patronite vanadium tetrasulfide (C2/c) by r2SCAN+rVV10 => unit cell volume (40 atoms) 840.8 Å³
Ag2BaTe2 (P-3m1) by PBEsol => volume of the unit cell 148.7 Å³, number of atoms in the cell 5
CuPtRhTa (F-43m) by HSE06 => unit cell volume 234.0 Å³, number of formula units Z 4
Sc2MgC2 (P-6m2) by revTPSS => volume of the conventional unit cell (5 atoms) 78.63 Å³
Sn3InSb (C2/m) by r2SCAN+rVV10 => unit cell volume 701.6 Å³, number of formula units Z 4
P2-sodium cobalt oxide (P6_3/mmc) by PBE => unit cell volume 77.88 Å³, number of atoms in the cell 8, volume per atom 9.734 Å³
Al8GaInP10 (Cm) by PET-MAD-S 1.6 (machine-learned potential) => unit cell volume 838.8 Å³, number of formula units Z 2
Ca3CrN3 (Cmcm) by PBEsol => cell volume (Z = 4) 420.0 Å³, volume per atom 15.00 Å³
Y2ZnTiO6 (R-3) by r2SCAN => unit cell volume (hexagonal axes) 347.1 Å³, number of atoms in the cell 30
Al5N2As2Sb (R3m) by PET-OMAD-S (machine-learned potential) => cell volume V (hexagonal axes) 544.8 Å³, number of formula units Z 3
PbSnInMg (P4mm) by PBEsol => volume of the unit cell (Z = 1) 103.5 Å³
Al4Sc2LuLaO12 (C2/m) by PBE => unit cell volume (40 atoms) 462.2 Å³
SnCoGd3 (Pm-3m) by r2SCAN => unit-cell volume 135.2 Å³, number of atoms in the cell 5
IrAl2 (P4/mmm) by PET-OMAD-S (machine-learned potential) => cell volume 50.59 Å³, number of formula units Z 1
C14H20AuF12N2O2 (P2/c) by rVV10 => cell volume V 969.3 Å³, number of formula units Z 2, volume per atom 9.503 Å³
CdMgGe2As4 (I-4) by PBEsol => cell volume V 396.1 Å³, number of atoms in the cell 16